First-principles data

Task: estimate the PBE+U result for Rb2Mn3HfF12 (rubidium manganese hafnium fluoride) [R-3m].
Answer: cell volume V (hexagonal axes) 1021 Å³ and number of formula units Z 3

Task: estimate the r2SCAN result for ScCoRhSn intermetallic [F-43m].
Answer: cell volume V 254.4 Å³ and number of formula units Z 4

Task: estimate the PBEsol result for half-Heusler titanium cobalt antimonide.
Answer: cell volume V 196.9 Å³, number of atoms in the cell 12 and volume per atom 16.41 Å³

Task: estimate the GFN1-xTB (tight binding) result for GaAlAs2 (gallium aluminum arsenide) [F-43m].
Answer: cell volume V 1460 Å³ and number of formula units Z 16

Q: What does r2SCAN give for ScInO (scandium indium oxide) [R-3m]?
A: The cell volume V (hexagonal axes, Z = 6) is 317.9 Å³ and the volume per atom is 17.66 Å³.

Task: estimate the r2SCAN result for NaTm(SO4)2 [P21/m].
Answer: cell volume V 298.3 Å³, number of atoms in the cell 24 and volume per atom 12.43 Å³

Task: estimate the r²SCAN+rVV10 result for CsHoS2 (cesium holmium sulfide) [R-3m].
Answer: cell volume V (hexagonal axes) 338.5 Å³ and number of formula units Z 3

Q: What does r2SCAN give for Ag6TaNbS8 [P-4m2]?
A: The cell volume V is 446.9 Å³ and the number of atoms in the cell is 16.

Task: estimate the WC result for CuIn2Bi intermetallic [R3m].
Answer: cell volume V (hexagonal axes, Z = 3) 293.2 Å³

Task: estimate the PBE result for RbCaAs (rubidium calcium arsenide) [P4/nmm].
Answer: cell volume V (6 atoms) 214.4 Å³ and volume per atom 35.73 Å³

Task: estimate the PET-OMat-S (machine-learned potential) result for Hg2SSe [P3m1].
Answer: cell volume V (4 atoms) 115.7 Å³ and volume per atom 28.92 Å³

Task: estimate the PBEsol result for B4P2AsSb [P-4m2].
Answer: cell volume V 108.0 Å³ and number of atoms in the cell 8